First-principles data

Formula; Space group; Case; Functional; Result
Sc4GaS2; Cmcm; -; r²SCAN; "ρ(300 K) for 8 nm × 8 nm wire (r2SCAN, SOC-corrected where applicable) 73.3 micro-ohm cm; r2SCAN Drude scattering time τ of electrons at 300 K, including any SOC correction 9.0 fs; phonon contribution to the resistivity at 77 K from Ziman's formula with the r2SCAN functional and any spin-orbit coupling (SOC) correction 14.54 micro-ohm cm; plasma energy ħω_p calculated with r2SCAN, including any SOC shift 2.45 eV; temperature coefficient of the phonon-limited resistivity at 300 K 0.366 % per K; maximum-to-minimum directional resistivity ratio from r2SCAN with any spin-orbit coupling correction 3.03"
La2ZnO2; I4/mmm; -; r²SCAN; "ρ(300 K) for 8 nm × 8 nm wire (r2SCAN, SOC-corrected where applicable) 55.6 micro-ohm cm; r2SCAN Drude scattering time τ of electrons at 300 K, including any SOC correction 6.3 fs; phonon contribution to the resistivity at 77 K from Ziman's formula with the r2SCAN functional and any spin-orbit coupling (SOC) correction 13.06 micro-ohm cm; plasma energy ħω_p calculated with r2SCAN, including any SOC shift 3.45 eV; temperature coefficient of the phonon-limited resistivity at 300 K (r2SCAN, with any spin-orbit correction) 0.355 % per K; resistivity anisotropy ρ_max/ρ_min 5.06"
La2MgSi2S2; R-3m; spin-orbit: if heavy; r²SCAN; ρ(300 K) for 8 nm × 8 nm wire (r2SCAN, SOC-corrected where applicable) 31.6 micro-ohm cm
As2Ge3Ti6; Ibam, orthorhombic; -; r²SCAN; "ρ(300 K) for 8 nm × 8 nm wire (r2SCAN, SOC-corrected where applicable) 118.8 micro-ohm cm; r2SCAN Drude scattering time τ of electrons at 300 K, including any SOC correction 8.3 fs; phonon contribution to the resistivity at 77 K from Ziman's formula with the r2SCAN functional and any spin-orbit coupling (SOC) correction 23.67 micro-ohm cm; plasma energy ħω_p calculated with r2SCAN, including any SOC shift 1.93 eV; temperature coefficient of the phonon-limited resistivity at 300 K (r2SCAN, with any spin-orbit correction) 0.368 % per K; maximum-to-minimum directional resistivity ratio from r2SCAN with any spin-orbit coupling correction 3.04"